Computed values

Task: estimate the DFT (r2SCAN) result for AcTl<sub>3</sub>As<sub>2</sub>O<sub>6</sub> [#164].
Answer: volume 20.0 Å³/atom

Q: What does DFT (r2SCAN) give for AlZn<sub>6</sub>Ag [#123]?
A: The volume is 14.8 Å³/atom.